Compound; Space group; Functional; Remark; Result
NbIrCuAl; F-43m; r2SCAN meta-GGA; -; "mass density 10.67 g/cm3; mean distance to the closest neighbouring atom 2.668 angstrom; cell length a 6.161 angstrom; mean Ir-site bond distance (CN = 8) 2.668 angstrom"
amorphous Si76Y24 oxide; -; a learned potential; -; "ρ 2.868 g/cm3; atomic number density 68.381 atoms/nm³; ⟨CN_cation⟩ 4.522"
amorphous Hf–Zr–Sr–Al–O (11.9 at.% Hf, 10.1 at.% Zr, 8.6 at.% Sr, 6.7 at.% Al and 62.7 at.% O); -; r2SCAN+rVV10; a learned potential made the glass; "ρ 6.077 g/cm3; Young's modulus of elasticity 103.438 GPa; ⟨CN_cation⟩ 6.027; average bond distance 2.204 angstrom; ΔEf -3.543 eV atom⁻¹"
BaCaAg4Sn4; Cmmm; r2SCAN meta-GGA; -; "mass density 6.955 g/cm3; mean distance to the closest neighbouring atom 2.951 angstrom; cell length a 6.695 angstrom; lattice parameter b 11.60 angstrom; lattice parameter c 6.666 angstrom; average distance from Ba to its 16 nearest neighbors 3.690 angstrom"
amorphous AsSbTeSe (atomic ratio As:Sb:Te:Se = 26:31:11:32); -; r2SCAN+rVV10; a learned potential made the glass; ρ 5.28 g/cm3
amorphous Si–Al–Ca–O (28 at.% Si, 4.2 at.% Al, 2.8 at.% Ca and 65 at.% O); -; r2SCAN+rVV10; a learned potential made the glass; ρ 2.35 g/cm3
Tl2TeS; Fmmm; r2SCAN meta-GGA; -; "mass density 7.55 g/cm3; energy relative to competing phases 63 meV/atom; N(EF) 0.01 per eV per atom"
InFeCe₃; Pm3̄m, no. 221; DFT (PBEsol); -; "mass density 7.860 g/cm3; mean distance to the closest neighbouring atom 2.706 angstrom; cell length a 4.998 angstrom; mean Ce-site bond distance (CN = 2) 2.499 angstrom"
amorphous Sn58Zr26In16 oxide; -; r2SCAN+rVV10; a learned potential made the glass; "ρ 6.277 g/cm3; Young's modulus of elasticity 135.439 GPa; ⟨CN_cation⟩ 6.062; average bond distance 2.104 angstrom; ΔEf -2.245 eV atom⁻¹"
Cu₃B₇O₁₃Br; F4̄3c, no. 219; r2SCAN meta-GGA; -; mass density 4.31 g/cm3
CoSc₂Si₂; C2/m, no. 12; r2SCAN meta-GGA; -; "mass density 4.25 g/cm3; energy relative to competing phases 3 meV/atom; atomisation energy per atom 5.23 eV atom⁻¹; N(EF) 0.55 per eV per atom"
Co3H; P63/mmc; r2SCAN meta-GGA; -; "mass density 8.74 g/cm3; atomisation energy per atom 4.08 eV atom⁻¹; N(EF) 0.56 per eV per atom"
BiZnBaF; P4/nmm, no. 129; r2SCAN+rVV10; -; mass density 7.28 g/cm3
Sc2Zr2GeS8; C2/m; r2SCAN meta-GGA; -; "mass density 3.31 g/cm3; energy relative to competing phases 66 meV/atom; atomisation energy per atom 5.26 eV atom⁻¹"
amorphous Si–B–Al–Zr–O–N (25.9 at.% Si, 9 at.% B, 2.4 at.% Al, 2 at.% Zr, 36.4 at.% O and 24.3 at.% N); -; r2SCAN+rVV10; a learned potential made the glass; "ρ 2.747 g/cm3; Young's modulus of elasticity 126.103 GPa; ⟨CN_cation⟩ 3.847; average bond distance 1.670 angstrom; ΔEf -2.090 eV atom⁻¹"
SnPbGeTe₃; P3m1, no. 156; r2SCAN+rVV10; -; "mass density 7.00 g/cm3; atomisation energy per atom 3.27 eV atom⁻¹"